DFT results

At the HSEsol level, P8Si7 (C2/m) shows a total magnetic moment per formula unit of 0.00 μB. According to LDA, InMn2N (P63/mmc) (remark: not the ground state) has a total magnetic moment per formula unit of 2.33 μB. At the r2SCAN level, Ag2O (Fd-3m) shows a total magnetic moment per formula unit of 0.00 μB. At the r2SCAN+rVV10 level, monoclinic bismuth manganese trioxide (C2/c) shows a total magnetic moment per formula unit of 4.0 μB. According to r2SCAN, AuInLa2 (P4/mmm) has a total magnetic moment per formula unit of 0.00 μB. According to r2SCAN+U, Np2O7Rb2Tl (P-1) has a total magnetic moment per formula unit of 0.00 μB. At the r2SCAN+rVV10 level, sodium hexachlorohafnate (P21/c) shows a total magnetic moment per formula unit of 0.00 μB. At the r2SCAN level, IrSnTm (P-62m) (remark: 4f moments left out) shows a total magnetic moment per formula unit of 0.00 μB.